DFT results

RbKAsCl6 [P312] was studied in r2SCAN+rVV10, where its As 4p electron count per atom (filled states) equals 2.3, its Cl 3p electron count per atom (filled states) equals 5.5 and its VBM-referenced center of mass of the occupied Cl 3p partial DOS equals -2.05 eV.